Calculated properties

- Zr2NiRuBi2 (space group I-42d): r2SCAN shifted to the HSE06 gap refractive index at 589 nm (across c) 5.69, refractive index at 589 nm (along c) 6.11
- MgSb<sub>2</sub>H<sub>4</sub>F<sub>16</sub> (space group P-1): r2SCAN+rVV10 shifted to the HSE06 gap refractive index at 589 nm (at 18° from b) 1.41, refractive index at 589 nm (at 21° from a) 1.42, refractive index at 589 nm (at 17° from c) 1.44